Calculated properties

Calculations on orthorhombic AgMo (space group Pmma, orthorhombic) (cell parameters taken from MoIr) with PW91 yield a calculated bandgap of 0.00 eV.
Calculations on B19 IrW (biaxial ε∥ = -0.75%, (001) plane) with DFT (PBEsol) yield a calculated bandgap of 0.00 eV.
With hybrid DFT (HSE06), we obtain for cubic Li3S4V (space group P-43m, cubic) a calculated bandgap of 2.98 eV.
With DFT (PBE), we obtain for IrRhCu6 (space group P-6m2) a calculated bandgap of 0.00 eV.
With DFT (r2SCAN), we obtain for MoOsB4 (space group Pmma) a calculated bandgap of 0.00 eV.
With GW (G₀W₀@PBE), we obtain for Mg3Sb2 (space group P-3m1) a calculated bandgap of 0.54 eV. In experiments on Mg3Sb2 (P-3m1), the band gap is 0.82 eV (0 K).
Calculations on trigonal SrTa2O6 (strontium metatantalate) (space group P-31m, trigonal) (spin-restricted) with DFT (r2SCAN) yield a calculated bandgap of 4.96 eV. Experimentally, SrTa2O6 (orthorhombic, Pnma) has a band gap of 4.4 eV.
Calculations on LiPtAl2 (space group Fm-3m) with DFT (PBE) yield a calculated bandgap of 0.00 eV.